First-principles data

| formula | symmetry | functional | result |
|---|---|---|---|
| tungsten ditelluride (WTe2) | Pmn2_1 | r2SCAN+rVV10 | cell volume V 315.8 Å³; number of formula units Z 4 |
| BiScO4 | I4_1md | r2SCAN+rVV10 | unit cell volume 308.4 Å³; number of atoms in the cell 24; volume per atom 12.85 Å³ |
| YPtZn | Cmcm | r²SCAN | conventional cell volume (12 atoms) 232.6 Å³ |
| HoPt2Si | Pnma | r²SCAN | unit-cell volume (Z = 4) 275.7 Å³; volume per atom 17.23 Å³ |